Computed values

With PET-OMat-S (machine-learned potential), we obtain for RuWN in P4/nmm, No. 129 a unit cell volume of 69.86 Å³ and a number of atoms in the cell of 6.
Calculations on CdBF4I in C2/m, No. 12 with r²SCAN+rVV10 yield a conventional cell volume (28 atoms) of 518.3 Å³.
Calculations on As3Al3N4Sb2 in P3m1, No. 156 with rev-vdW-DF2 yield a unit cell volume of 195.5 Å³ and a number of formula units Z of 1.
Calculations on In2ZnGeN4 in I-4, No. 82 with DFT (r2SCAN) yield a volume of the conventional unit cell of 213.6 Å³ and a number of atoms in the cell of 16.
With PBE+D3(BJ), we obtain for ZnMgO2 in P3m1, No. 156 a unit cell volume of 48.43 Å³ and a number of formula units Z of 1.
Calculations on Ga2Ag2MgCa in P-3m1, No. 164 with DFT (r2SCAN) yield a unit cell volume of 123.1 Å³ and a number of formula units Z of 1.
Calculations on AlIrHfBa in F-43m, No. 216 with vdW-DF3-opt1 yield a volume of the conventional unit cell of 324.7 Å³, a number of atoms in the cell of 16 and a volume per atom of 20.29 Å³.
With DFT-PBEsol, we obtain for RhScAl2S6 in R-3 a unit cell volume (hexagonal axes, Z = 3) of 543.9 Å³.
With DFT (r2SCAN), we obtain for rutile GeO2 in P42/mnm a volume of the unit cell (6 atoms) of 55.83 Å³.
Calculations on InScN2 in Pna21, No. 33 with DFT-PBE yield a volume of the unit cell of 244.2 Å³ and a number of formula units Z of 4.
With DFT (r2SCAN), we obtain for ordered Ni2Si0.5Ge0.5 in P-6m2, No. 187 a unit cell volume of 66.49 Å³ and a number of atoms in the cell of 6.
With PET-OMAD-S (machine-learned potential), we obtain for ZnCd6S2Se5 in R3m, No. 160 a conventional cell volume (hexagonal axes, 42 atoms) of 1104 Å³ and a volume per atom of 26.29 Å³.
With DFT (r2SCAN), we obtain for Rh4PtGa5 in P4/mmm a volume of the unit cell (Z = 1) of 138.2 Å³ and a volume per atom of 13.82 Å³.
With DFT (LDA), we obtain for SnPtS2Se2 in P2/m a unit-cell volume (6 atoms) of 125.0 Å³.
Calculations on Si5Ge4Sn in R3m, No. 160 with MACE-MPA-0 (machine-learned potential) yield a unit cell volume (hexagonal axes) of 686.6 Å³ and a number of formula units Z of 3.
With DFT-PBEsol, we obtain for Sr2MgAl3 in Cm a conventional cell volume of 312.6 Å³, a number of formula units Z of 2 and a volume per atom of 26.05 Å³.
Calculations on ordered TaAs1.5P0.5 in P1, No. 1 with DFT-PBEsol yield a volume of the conventional unit cell (6 atoms) of 102.4 Å³.
Calculations on SrIn4Ge3 in P4/mmm with DFT (r2SCAN) yield a cell volume V of 207.4 Å³ and a number of atoms in the cell of 8.
Calculations on ordered Ti3Mo0.5W0.5Co2 in I4/mmm, No. 139 with SevenNet-0 (machine-learned potential) yield a cell volume (24 atoms) of 339.0 Å³.
With DFT (LDA), we obtain for Cd5STe4 in R3m, No. 160 a unit cell volume (hexagonal axes) of 935.8 Å³ and a number of formula units Z of 3.
Calculations on CsSbS2O8 in P1, No. 1 with r²SCAN+rVV10 yield a unit cell volume of 198.8 Å³, a number of formula units Z of 1 and a volume per atom of 16.57 Å³.
With optB88-vdW, we obtain for AsCl5 (arsenic pentachloride) in P21/c, No. 14 a conventional cell volume (24 atoms) of 676.7 Å³.
Calculations on Sn2Al4TeS in I-4, No. 82 with PET-MAD-S 1.6 (machine-learned potential) yield a unit cell volume of 437.2 Å³, a number of formula units Z of 2 and a volume per atom of 27.33 Å³.
With DFT-PBEsol, we obtain for PdNiV4 in P2/m, No. 10 a unit-cell volume of 76.13 Å³, a number of atoms in the cell of 6 and a volume per atom of 12.69 Å³.